DFT results

Calculations on HgRhF6 in R-3 with r²SCAN yield an average spin moment per Rh atom including induced moments of 1 μB.